SevenNet-0+D3(BJ) (machine-learned potential) run on ScNbO4 (scandium niobate) (P-4m2, tetragonal) finished: volume of the unit cell (Z = 1) = 62.81 Å³
r²SCAN run on C15 ZrZn2 (Fd-3m, cubic) finished: volume of the unit cell (24 atoms) = 395.3 Å³
r²SCAN run on Ca2Pd2O5 (P21/m) finished: volume of the unit cell (Z = 2) = 224.5 Å³
r²SCAN run on ZrCoRuAl (F-43m, cubic) finished: volume of the unit cell (Z = 4) = 232.3 Å³, volume per atom = 14.52 Å³
GGA-PBEsol run on V3SnO8 (P2, monoclinic) finished: volume of the unit cell = 122.3 Å³, number of atoms in the cell = 12
r2SCAN+rVV10 run on YBi3S6 (P21/m) finished: volume of the unit cell = 501.0 Å³, number of atoms in the cell = 20
r2SCAN+rVV10 run on Ta3As2O10F (C2, monoclinic) finished: volume of the unit cell = 464.0 Å³, number of formula units Z = 2
GGA-PBE run on V2Rh3Pd3 (P6_3/mmc, hexagonal) finished: volume of the unit cell = 227.0 Å³, number of atoms in the cell = 16
r2SCAN+rVV10 run on CdSn2Zn3O6 (P4mm, tetragonal) finished: volume of the unit cell = 178.8 Å³, number of formula units Z = 1
SevenNet-0 (machine-learned potential) run on Hf2GeO6 (Immm, orthorhombic) finished: volume of the unit cell = 187.4 Å³, number of formula units Z = 2, volume per atom = 10.41 Å³
AM05 run on MgPd2Ag (P4/mmm, tetragonal) finished: volume of the unit cell (4 atoms) = 61.91 Å³
GGA-PBEsol run on Sc4Au4SnGe3 (P-43m, cubic) finished: volume of the unit cell = 244.8 Å³, number of atoms in the cell = 12, volume per atom = 20.40 Å³